First-principles data

Q: What does MACE-MPA-0 (machine-learned potential) give for NpFe2Si2 (I4/mmm) (ε_biax = +1.5% in the (001) plane)?
A: The frequency of the lowest Γ-point optical mode (negative values denote imaginary frequencies) is 67.92 cm⁻¹.

Q: What does r2SCAN give for GdAuTi2O6 (Pmc2_1)?
A: The calculated VBM–CBM gap is 1.94 eV.

Q: What does r2SCAN give for Ba6Rh2Au (C2/m)?
A: The DOS(E_F) is 0.74 per eV per atom.

Q: What does r2SCAN+rVV10 give for K(O2)4 (P1)?
A: The effective mass m_n* for electrons 19° away from [110] is 1.8 m₀, the effective mass m_n* for electrons 6° away from [1−1−1] is 6.1 m₀ and the effective mass m_n* for electrons 10° away from [101] is 11 m₀.